DFT results

Q: What does r2SCAN+D3(BJ) give for HgI$_{2}$Cl (No. 1)?
A: The unit-cell volume (Z = 2) is 294.3 Å³.

Task: estimate the r2SCAN+rVV10 result for Li$_{2}$Cd$_{3}$S$_{4}$ (No. 137).
Answer: unit-cell volume 392.8 Å³ and number of atoms in the cell 18

Task: estimate the r²SCAN result for ThAl (No. 63).
Answer: unit-cell volume 215.1 Å³, number of formula units Z 4 and volume per atom 26.89 Å³

Q: What does r²SCAN give for NbAl$_{2}$ (No. 194)?
A: The unit-cell volume (12 atoms) is 188.8 Å³ and the volume per atom is 15.73 Å³.

Q: What does GGA-PBEsol give for IrCuAl2 (P4/mmm)?
A: The unit-cell volume (4 atoms) is 52.48 Å³.

Task: estimate the revTPSS result for α-zirconium.
Answer: unit-cell volume (2 atoms) 45.73 Å³

Q: What does GGA-PBEsol give for ordered Ga$_{0.75}$Al$_{0.25}$P$_{0.5}$Sb$_{0.5}$ (No. 38)?
A: The unit-cell volume (16 atoms) is 393.9 Å³.

Q: What does HSE give for Lu$_{2}$Hf$_{5}$O$_{13}$ (No. 5)?
A: The unit-cell volume is 474.0 Å³ and the number of formula units Z is 2.

Q: What does GGA-PBEsol give for Ru$_{2}$CuO$_{6}$ (No. 136)?
A: The unit-cell volume (18 atoms) is 182.7 Å³ and the volume per atom is 10.15 Å³.

Q: What does GGA-PBEsol give for ScGa$_{2}$AlN$_{4}$ (No. 10)?
A: The unit-cell volume is 76.91 Å³ and the number of formula units Z is 1.

Q: What does GGA-PBEsol give for Ti$_{3}$WSi$_{4}$ (No. 47)?
A: The unit-cell volume (Z = 1) is 113.6 Å³.

Q: What does r2SCAN+rVV10 give for TlCoCl3 (P63/mmc)?
A: The unit-cell volume is 235.4 Å³, the number of formula units Z is 2 and the volume per atom is 23.54 Å³.